Computed values

- BeCdZn2Se4 (space group Pmm2): DFT-PBEsol conventional cell volume 177.5 Å³, number of formula units Z 1
- HfTi3Si2Ge2 (space group Pm): DFT-PBEsol conventional cell volume 125.6 Å³, number of formula units Z 1
- CdAlAsTe (space group R3m): PET-OMAD-S (machine-learned potential) conventional cell volume (hexagonal axes, 12 atoms) 334.5 Å³, volume per atom 27.87 Å³
- β-lithium aluminide (space group Fd-3m): PET-MAD-S 1.6 (machine-learned potential) conventional cell volume 254.3 Å³, number of atoms in the cell 16, volume per atom 15.89 Å³